Mg3Ga11 (Immm) / DFT-r2SCAN / energy above the convex hull 87 meV atom⁻¹ / atomization energy per atom 2.61 eV atom⁻¹ / density of states at the Fermi level 0.33 per eV per atom / γ_band 10.9 mJ/(mol K²) / D_calc 5.41 g/cm3
Rh15Y5B4 (P4/mmm, #123) / DFT-r2SCAN / energy above the convex hull 23 meV atom⁻¹ / atomization energy per atom 6.07 eV atom⁻¹ / density of states at the Fermi level 0.72 per eV per atom / γ_band 40.8 mJ/(mol K²) / D_calc 9.49 g/cm3
ordered Ba2.5Sr2.5Mg (C2/m, #12) / DFT-r2SCAN / energy above the convex hull 57 meV atom⁻¹ / atomization energy per atom 1.86 eV atom⁻¹ / density of states at the Fermi level 1.14 per eV per atom / γ_band 16.20 mJ/(mol K²) / D_calc 3.02 g/cm3
CdLiK2Cl5 (Cmc21, #36) / r2SCAN+rVV10 / Cv (T = 50 K) 81.0 J/(mol K) / Cv (T = 100 K) 153.0 J/(mol K) / Cv (T = 200 K) 198.9 J/(mol K) / Cv (T = 298 K) 211.5 J/(mol K) / Cv (T = 600 K) 221.4 J/(mol K) / Cv (T = 1000 K) 223.2 J/(mol K)
CuYO3 (R-3c, #167), +0.8% (0001) biaxial strain / PBEsol+DMFT / Sommerfeld constant 4.325 mJ/(mol K²)
RuOF (P41212) / DFT-r2SCAN / energy above the convex hull 118 meV atom⁻¹ / atomization energy per atom 4.68 eV atom⁻¹ / density of states at the Fermi level 0.02 per eV per atom / γ_band 0.18 mJ/(mol K²) / D_calc 6.64 g/cm3
Y3HfPd12 (P4/mmm) / DFT-r2SCAN / energy above the convex hull 1 meV atom⁻¹ / atomization energy per atom 5.14 eV atom⁻¹ / density of states at the Fermi level 0.25 per eV per atom / γ_band 9.4 mJ/(mol K²) / D_calc 10.64 g/cm3 / formation energy with SOC -0.886 eV atom⁻¹
Ni15Co (P4/mmm, #123) / DFT-r2SCAN / energy above the convex hull 5 meV atom⁻¹ / atomization energy per atom 4.66 eV atom⁻¹ / density of states at the Fermi level 1.09 per eV per atom / γ_band 41.0 mJ/(mol K²) / D_calc 9.24 g/cm3
Zn8Pd4Y (I4/mmm, #139) / DFT-r2SCAN / energy above the convex hull 59 meV atom⁻¹ / atomization energy per atom 2.95 eV atom⁻¹ / density of states at the Fermi level 0.44 per eV per atom / γ_band 13.4 mJ/(mol K²) / D_calc 8.45 g/cm3
Sn6PdBa (P4/mmm, #123) / DFT-r2SCAN / energy above the convex hull 135 meV atom⁻¹ / atomization energy per atom 3.50 eV atom⁻¹ / density of states at the Fermi level 0.54 per eV per atom / γ_band 10.16 mJ/(mol K²) / D_calc 6.81 g/cm3 / formation energy with SOC -0.283 eV atom⁻¹
Au (Fm-3m) / DFT-PBEsol / average linear CTE at room temperature 14.66 ppm/K / average Grüneisen parameter at room temperature 3.192 / heat capacity at room temperature under constant pressure 25.75 J/(mol K) / entropy (298.15 K) 48.13 J/(mol K) [observed: linear thermal expansion coefficient 14.1 10⁻⁶/K (300 K), Grüneisen parameter 3.03 (293 K, from expansion), heat capacity 25.4 J/(mol K) (bulk), standard entropy 47.4 J/(mol K) (fcc, 298 K)]
Mn8O13F3 (P1) / r2SCAN+U / energy above the convex hull 62 meV atom⁻¹ / density of states at the Fermi level 0.04 per eV per atom / γ_band 2.4 mJ/(mol K²) / D_calc 4.96 g/cm3
LaEu2B2N4 (Immm) / DFT-r2SCAN / energy above the convex hull 27 meV atom⁻¹ / atomization energy per atom 5.76 eV atom⁻¹ / density of states at the Fermi level 0.76 per eV per atom / γ_band 16.20 mJ/(mol K²) / D_calc 7.02 g/cm3
CrMo2V3 (Cmmm, #65) / DFT-r2SCAN / energy above the convex hull 42 meV atom⁻¹ / atomization energy per atom 4.85 eV atom⁻¹ / density of states at the Fermi level 0.79 per eV per atom / γ_band 11.22 mJ/(mol K²) / D_calc 7.93 g/cm3
Al5PdRhSr (Imm2, #44) / DFT-r2SCAN / energy above the convex hull 21 meV atom⁻¹ / atomization energy per atom 4.35 eV atom⁻¹ / density of states at the Fermi level 0.40 per eV per atom / γ_band 7.60 mJ/(mol K²) / D_calc 4.77 g/cm3
V2Y2Ge2C (I4/mmm, #139), double counting: fixed, bands: pbesol, kelvin: 600 / PBEsol+DMFT at 600 K with a fixed double counting / magnetic-ion PDOS normalized to the total DOS at the poorer DMFT gap edge (0 when the gap is absent or determined by a wide band) 0.00 % / electronic heat capacity coefficient by DMFT 15.4 mJ/(mol K²)
YNiRu2C (P4/mmm) / DFT-r2SCAN / energy above the convex hull 72 meV atom⁻¹ / atomization energy per atom 6.01 eV atom⁻¹ / density of states at the Fermi level 0.32 per eV per atom / γ_band 3.75 mJ/(mol K²) / D_calc 8.86 g/cm3
ordered Zr0.5Hf0.5N (P-6m2, #187) / PET-OMAD-S (machine-learned potential) / entropy (298.15 K) 39.36 J/(mol K)
Co3AlGe2 (P6/mmm, #191) / PBEsol+DMFT / Sommerfeld constant 15.060 mJ/(mol K²)
LaCsTe2 (C2/m, #12) / r2SCAN+rVV10, harmonic, at constant volume / harmonic vibrational heat capacity at 298 K calculated with r2SCAN 98.4 J/(mol K)
Au5Ca4Ge3 (Cm, #8) / DFT-r2SCAN / energy above the convex hull 2 meV atom⁻¹ / atomization energy per atom 3.87 eV atom⁻¹ / density of states at the Fermi level 0.35 per eV per atom / γ_band 9.8 mJ/(mol K²) / D_calc 8.83 g/cm3 / formation energy with SOC -0.792 eV atom⁻¹
InNb3 (Pm-3n, #223), pressure: 6 GPa / PBEsol+DMFT / Sommerfeld constant 20.224 mJ/(mol K²)
TiNi6Zn (P4/mmm) / DFT-r2SCAN / energy above the convex hull 5 meV atom⁻¹ / atomization energy per atom 4.55 eV atom⁻¹ / density of states at the Fermi level 0.69 per eV per atom / γ_band 13.04 mJ/(mol K²) / D_calc 8.63 g/cm3
CoSc (Cmcm, #63) / DFT-r2SCAN / energy above the convex hull 156 meV atom⁻¹ / atomization energy per atom 4.52 eV atom⁻¹ / density of states at the Fermi level 0.28 per eV per atom / γ_band 1.30 mJ/(mol K²) / D_calc 5.05 g/cm3 [observed: CoSc (CsCl type, Pm-3m): Sommerfeld coefficient 2.96 mJ/(mol K²)]
PtGa2 with Zn on 3 of 14 Ga sites / DFT-r2SCAN / relative volume of formation 0.749 % / formation energy -0.596 eV/atom / E(compound) − E(competing phases) 0.0044 eV/atom
Zr4SnC2Bi (P-6m2, #187) / DFT-r2SCAN / energy above the convex hull 22 meV atom⁻¹ / atomization energy per atom 6.25 eV atom⁻¹ / density of states at the Fermi level 0.44 per eV per atom / γ_band 8.32 mJ/(mol K²) / D_calc 8.05 g/cm3 / formation energy with SOC -0.803 eV atom⁻¹
kieserite-type ZnSeO4·H2O / DFT-r2SCAN / Cv (T = 50 K) 26.1 J/(mol K) / Cv (T = 100 K) 63.9 J/(mol K) / Cv (T = 200 K) 111.6 J/(mol K) / Cv (T = 298 K) 140.4 J/(mol K) / Cv (T = 600 K) 180.9 J/(mol K) / Cv (T = 1000 K) 199.8 J/(mol K)
In3Pt4La2Si (P-4m2, #115) / DFT-r2SCAN / energy above the convex hull 141 meV atom⁻¹ / atomization energy per atom 5.13 eV atom⁻¹ / density of states at the Fermi level 0.56 per eV per atom / γ_band 13.2 mJ/(mol K²) / D_calc 10.88 g/cm3 / formation energy with SOC -0.858 eV atom⁻¹
InCaF5 (C2/c, #15) / DFT-r2SCAN / Cv (T = 50 K) 39.9 J/(mol K) / Cv (T = 100 K) 86.1 J/(mol K) / Cv (T = 200 K) 131.6 J/(mol K) / Cv (T = 298 K) 151.2 J/(mol K) / Cv (T = 600 K) 168.0 J/(mol K) / Cv (T = 1000 K) 172.2 J/(mol K)
InMn2Hf2 (Cmmm, #65) / DFT-r2SCAN / energy above the convex hull 133 meV atom⁻¹ / atomization energy per atom 4.40 eV atom⁻¹ / density of states at the Fermi level 0.69 per eV per atom / γ_band 8.15 mJ/(mol K²) / D_calc 10.17 g/cm3 / formation energy with SOC -0.087 eV atom⁻¹
Al9Zn2Y3 (Immm, #71) / DFT-r2SCAN / energy above the convex hull 39 meV atom⁻¹ / atomization energy per atom 3.80 eV atom⁻¹ / density of states at the Fermi level 0.27 per eV per atom / γ_band 9.0 mJ/(mol K²) / D_calc 4.03 g/cm3
Fe2WV (P4/mmm, #123), (110) surface, 3.9 Å thick film / PBEsol+DMFT / Sommerfeld constant 18.288 mJ/(mol K²)